formula  symmetry  functional  result
La2NiWO6  P-1  r²SCAN+U  conventional cell volume (10 atoms) 126.7 Å³
K₄BaSnSe₂Te₂  Pm, No. 6  PET-OMat-S+D3(BJ) (machine-learned potential)  conventional cell volume (Z = 1) 432.7 Å³
CoFe  R-3m, No. 166  EAM (force field)  conventional cell volume (hexagonal axes) 68.24 Å³; number of formula units Z 3
TaWCo₆  P-6m2, No. 187  PET-OMat-S (machine-learned potential)  conventional cell volume 94.00 Å³; number of formula units Z 1
B1 LaSb  -  DFT (PBE)  conventional cell volume 280.3 Å³; number of formula units Z 4
GaNb₃N₆  P-3m1, No. 164  r2SCAN meta-GGA  conventional cell volume (40 atoms) 476.0 Å³
Rh₄IrAl₅  P4/mmm, No. 123  r2SCAN meta-GGA  conventional cell volume 132.4 Å³; number of atoms in the cell 10
MgZn₃O₄  P-43m, No. 215  DFT (PBEsol)  conventional cell volume 94.31 Å³; number of formula units Z 1
Sc₂AlB₃N₆  P31m, No. 157  DFT (PBEsol)  conventional cell volume 112.6 Å³; number of atoms in the cell 12; volume per atom 9.382 Å³
NbSiSb  P4/nmm, No. 129  r2SCAN meta-GGA  conventional cell volume 109.7 Å³; number of formula units Z 2
Ag₃SF  C2/m, No. 12  r2SCAN meta-GGA  conventional cell volume 345.2 Å³; number of formula units Z 4
Tl2Se  P-3m1  r²SCAN+SOC  conventional cell volume (Z = 1) 97.60 Å³
ordered Mg₀.₂Zn₀.₈S  I-4, No. 82  DFT-LDA  conventional cell volume 388.1 Å³; number of atoms in the cell 20
Y₄CuIr₃  Im-3m, No. 229  DFT (PBEsol)  conventional cell volume 312.1 Å³; number of formula units Z 2
SnGeSi₂O₈  Pm, No. 6  MACE-MPA-0 (machine-learned potential)  conventional cell volume 114.6 Å³; number of atoms in the cell 12; volume per atom 9.549 Å³
CuAl  Cmcm, No. 63  PET-MAD-S 1.6 (machine-learned potential)  conventional cell volume (8 atoms) 106.7 Å³